Crystal	Space group	Functional	Result
Ir2PdZn8	Immm	r2SCAN	ε″ (interband, 3 eV) 10; ε″ (interband, 5 eV) 8.7
CaIn4	Imma	r2SCAN	ε″ (interband, 0.5 eV) 159; ε″ (interband, 0.75 eV) 88; ε″ (interband, 1 eV) 57; ε″ (interband, 1.25 eV) 47; ε″ (interband, 1.5 eV) 31; ε″ (interband, 2 eV) 16
TiPt2Zn2Ga	Pmc2_1	r2SCAN	ε″ (interband, 0.5 eV) 65; ε″ (interband, 0.75 eV) 46; ε″ (interband, 1 eV) 28; ε″ (interband, 1.25 eV) 34; ε″ (interband, 1.5 eV) 28; ε″ (interband, 2 eV) 20
NiGa2Al6	Immm	r2SCAN	ε″ (interband, 3 eV) 26; ε″ (interband, 5 eV) 5.4
LaPtGa2	Cmcm	r2SCAN	ε″ (interband, 0.5 eV) 69; ε″ (interband, 0.75 eV) 51; ε″ (interband, 1 eV) 35; ε″ (interband, 1.25 eV) 31; ε″ (interband, 1.5 eV) 21; ε″ (interband, 2 eV) 12
Fe5Co3	P4/mmm	r2SCAN	ε″ (interband, 0.5 eV) 16; ε″ (interband, 0.75 eV) 34; ε″ (interband, 1 eV) 29; ε″ (interband, 1.25 eV) 22; ε″ (interband, 1.5 eV) 19; ε″ (interband, 2 eV) 20
MgPd12In3	P4/mmm	r2SCAN	ε″ (interband, 0.5 eV) 71; ε″ (interband, 0.75 eV) 42; ε″ (interband, 1 eV) 25; ε″ (interband, 1.25 eV) 19; ε″ (interband, 1.5 eV) 26; ε″ (interband, 2 eV) 26
Sc4AuPSe2	P2/m	r2SCAN	ε″ (interband, 0.5 eV) 51; ε″ (interband, 0.75 eV) 36; ε″ (interband, 1 eV) 16; ε″ (interband, 1.25 eV) 12; ε″ (interband, 1.5 eV) 10; ε″ (interband, 2 eV) 8.8
Y3HfRu4	R-3m	r2SCAN	ε″ (interband, 0.5 eV) 38; ε″ (interband, 0.75 eV) 16; ε″ (interband, 1 eV) 7.7; ε″ (interband, 1.25 eV) 10; ε″ (interband, 1.5 eV) 11; ε″ (interband, 2 eV) 15
Zr2MoAl	P4/mmm	r2SCAN	ε″ (interband, 3 eV) 26; ε″ (interband, 5 eV) 8.6
BaAuZnGe2	I-4m2	r2SCAN	ε″ (interband, 0.5 eV) 42; ε″ (interband, 0.75 eV) 18; ε″ (interband, 1 eV) 10; ε″ (interband, 1.25 eV) 14; ε″ (interband, 1.5 eV) 16; ε″ (interband, 2 eV) 16
SrMgAg2Sn2	P-3m1	r2SCAN	ε″ (interband, 0.5 eV) 45; ε″ (interband, 0.75 eV) 26; ε″ (interband, 1 eV) 17; ε″ (interband, 1.25 eV) 13; ε″ (interband, 1.5 eV) 11; ε″ (interband, 2 eV) 9.7
Ba2PtP2	C2/m	r²SCAN+rVV10	ε″ (interband, 0.5 eV) 14; ε″ (interband, 0.75 eV) 12; ε″ (interband, 1 eV) 11; ε″ (interband, 1.25 eV) 9.8; ε″ (interband, 1.5 eV) 15; ε″ (interband, 2 eV) 7.6
SrMgIn2Ga	I-4m2	r2SCAN	ε″ (interband, 0.5 eV) 21; ε″ (interband, 0.75 eV) 22; ε″ (interband, 1 eV) 29; ε″ (interband, 1.25 eV) 25; ε″ (interband, 1.5 eV) 29; ε″ (interband, 2 eV) 30
PtIn7GeO8	F-43m	r2SCAN	ε″ (interband, 0.5 eV) 0.02; ε″ (interband, 0.75 eV) 0.12; ε″ (interband, 1 eV) 0.25; ε″ (interband, 1.25 eV) 0.40; ε″ (interband, 1.5 eV) 0.46; ε″ (interband, 2 eV) 5.7
Sc4Pt3Al16	P4/mmm	r2SCAN	ε″ (interband, 0.5 eV) 32; ε″ (interband, 0.75 eV) 32; ε″ (interband, 1 eV) 32; ε″ (interband, 1.25 eV) 32; ε″ (interband, 1.5 eV) 32; ε″ (interband, 2 eV) 25
Hf4NbRu5	P4/mmm	r2SCAN	ε″ (interband, 0.5 eV) 44; ε″ (interband, 0.75 eV) 49; ε″ (interband, 1 eV) 32; ε″ (interband, 1.25 eV) 24; ε″ (interband, 1.5 eV) 21; ε″ (interband, 2 eV) 24
Y2Au3Si	Pmm2	r2SCAN	ε″ (interband, 3 eV) 8.6; ε″ (interband, 5 eV) 8.0
RhIr3	Pm-3m	r2SCAN	ε″ (interband, 3 eV) 17; ε″ (interband, 5 eV) 4.9
InGa	Pmmm	r2SCAN	ε″ (interband, 0.5 eV) 96; ε″ (interband, 0.75 eV) 48; ε″ (interband, 1 eV) 44; ε″ (interband, 1.25 eV) 36; ε″ (interband, 1.5 eV) 36; ε″ (interband, 2 eV) 17
InSnSb	R3m	r²SCAN+rVV10	ε″ (interband, 0.5 eV) 64; ε″ (interband, 0.75 eV) 68; ε″ (interband, 1 eV) 84; ε″ (interband, 1.25 eV) 67; ε″ (interband, 1.5 eV) 47; ε″ (interband, 2 eV) 29
Ba2Pt4InSb3	P-4m2	r2SCAN	ε″ (interband, 3 eV) 7.7; ε″ (interband, 5 eV) 7.3
Y2SeS	R-3m	r2SCAN	ε″ (interband, 0.5 eV) 90; ε″ (interband, 0.75 eV) 22; ε″ (interband, 1 eV) 8.9; ε″ (interband, 1.25 eV) 14; ε″ (interband, 1.5 eV) 24; ε″ (interband, 2 eV) 6.1
PtAgAu4	Cmc2_1	r2SCAN	ε″ (interband, 0.5 eV) 72; ε″ (interband, 0.75 eV) 26; ε″ (interband, 1 eV) 18; ε″ (interband, 1.25 eV) 21; ε″ (interband, 1.5 eV) 17; ε″ (interband, 2 eV) 13